Compound; Space group; System; Theory; Result
B1 Ga1 N1 P1; #156; (0001) biaxial strain, ε = +3.6%; PBEsol on HSE06 bands with spin–orbit coupling; "mean mobility of electrons over crystal directions at room temperature 800.3 cm² V⁻¹ s⁻¹; average electron mobility in the strained plane at room temperature 718.2 cm² V⁻¹ s⁻¹; cross-plane electron mobility (normal to the strained plane, 300 K) 964.6 cm² V⁻¹ s⁻¹; μh (300 K, directional average) 155.3 cm² V⁻¹ s⁻¹; μh (strain-plane average, 300 K) 197.9 cm² V⁻¹ s⁻¹; hole mobility μh normal to the plane of strain at room temperature 70.19 cm² V⁻¹ s⁻¹"
AlBN2; P-4m2; -2% biaxial strain in the (110) plane; PBEsol on HSE06 bands with spin–orbit coupling; "mean mobility of electrons over crystal directions at room temperature 657.7 cm² V⁻¹ s⁻¹; average electron mobility in the strained plane at room temperature 586.3 cm² V⁻¹ s⁻¹; cross-plane electron mobility (normal to the strained plane, 300 K) 800.4 cm² V⁻¹ s⁻¹; μh (300 K, directional average) 148.4 cm² V⁻¹ s⁻¹; μh (strain-plane average, 300 K) 156.6 cm² V⁻¹ s⁻¹; hole mobility μh normal to the plane of strain at room temperature 132.0 cm² V⁻¹ s⁻¹"
B1 SrS; -; -; PBEsol on HSE06 bands with spin–orbit coupling; "mean mobility of electrons over crystal directions at room temperature 55.88 cm² V⁻¹ s⁻¹; average electron mobility in the strained plane at room temperature 55.88 cm² V⁻¹ s⁻¹; cross-plane electron mobility (normal to the strained plane, 300 K) 55.88 cm² V⁻¹ s⁻¹"
PtS; P42/mmc; -0.75% uniaxial strain along [001]; PBEsol on HSE06 bands with spin–orbit coupling; "mean mobility of electrons over crystal directions at room temperature 368.8 cm² V⁻¹ s⁻¹; μe along the stress axis at room temperature 597.6 cm² V⁻¹ s⁻¹; average electron mobility perpendicular to the stress at room temperature 254.4 cm² V⁻¹ s⁻¹"